Calculated properties

CaTiSiO5 (C2/c) by r2SCAN meta-GGA -> electron Frohlich coupling 4.67, electron polaron binding 375 meV, hole Frohlich coupling 5.60, mean longitudinal polar phonon 76 meV
Ca6GaN5 (P63/mcm) by r2SCAN meta-GGA -> electron Frohlich coupling 1.24, electron polaron binding 70 meV, electron polaron mass 0.48 m_e, mean longitudinal polar phonon 56 meV
ScAlCO (R-3m) by r2SCAN meta-GGA -> electron Frohlich coupling 0.898, electron polaron binding 70 meV, electron polaron mass 0.62 m_e, hole Frohlich coupling 0.941, hole polaron binding 74 meV, hole polaron mass 0.77 m_e
Mg2PdO4 (Imma) by r2SCAN meta-GGA -> electron Frohlich coupling 1.31, electron polaron binding 95 meV, electron polaron mass 1.2 m_e, hole Frohlich coupling 1.83, hole polaron binding 136 meV, hole polaron mass 2.9 m_e
LiInMo$_3$O$_8$ (P3m1) by r2SCAN+U -> electron Frohlich coupling 2.53, electron polaron binding 172 meV, hole Frohlich coupling 2.68, hole polaron binding 184 meV, mean longitudinal polar phonon 66 meV
tricalcium diborate (R-3c) by r2SCAN meta-GGA -> electron Frohlich coupling 2.60, electron polaron binding 170 meV, electron polaron mass 0.93 m_e, hole Frohlich coupling 5.43, hole polaron binding 352 meV, mean longitudinal polar phonon 62 meV
SrHf$_4$(AsO$_4$)$_6$ (R-3) by r2SCAN meta-GGA -> electron Frohlich coupling 3.17, electron polaron binding 177 meV, electron polaron mass 1.1 m_e, mean longitudinal polar phonon 53 meV
Cu$_2$ZnSiSe$_2$S$_2$ (Fmm2) by r2SCAN meta-GGA -> electron Frohlich coupling 0.294, electron polaron binding 10 meV, electron polaron mass 0.20 m_e, hole Frohlich coupling 0.566, hole polaron binding 19 meV
Na$_2$PtH$_6$ (Fm-3m) by r2SCAN meta-GGA -> electron Frohlich coupling 2.35, electron polaron binding 86 meV, electron polaron mass 0.67 m_e, hole Frohlich coupling 4.14, hole polaron binding 156 meV, mean longitudinal polar phonon 36 meV
Sr$_2$DyNbO$_6$ (P2$_1$/c) by r2SCAN meta-GGA -> electron Frohlich coupling 2.77, electron polaron binding 203 meV, mean longitudinal polar phonon 70 meV
CsSr(N$_3$)$_3$ (C2/c) by r2SCAN meta-GGA -> electron Frohlich coupling 6.59, hole Frohlich coupling 10.2, mean longitudinal polar phonon 27 meV
HfGe$_2$O$_6$ (C2/c) by r2SCAN meta-GGA -> electron Frohlich coupling 2.07, electron polaron binding 148 meV, electron polaron mass 0.82 m_e, hole Frohlich coupling 5.44, hole polaron binding 408 meV, mean longitudinal polar phonon 70 meV
tungsten dinitride (Fd-3m) by r2SCAN meta-GGA -> electron Frohlich coupling 0.354, electron polaron binding 47 meV, hole Frohlich coupling 0.588, hole polaron binding 79 meV
scandium aluminate (P2$_1$/m) by r2SCAN meta-GGA -> electron Frohlich coupling 4.66, electron polaron binding 448 meV, mean longitudinal polar phonon 89 meV
rock-salt lead(II) selenide (Fm-3m) by r2SCAN+rVV10 and r2SCAN -> electron Frohlich coupling 0.540, electron polaron binding 10 meV, electron polaron mass 0.16 m_e, hole Frohlich coupling 0.510, hole polaron binding 9.4 meV, hole polaron mass 0.14 m_e
ordered Sn$_{0.5}$Ge$_{0.25}$Si$_{0.25}$ (I-42d) by r2SCAN meta-GGA -> electron Frohlich coupling 0.003, electron polaron binding 0.10 meV, hole Frohlich coupling 0.011, hole polaron binding 0.36 meV, hole polaron mass 0.25 m_e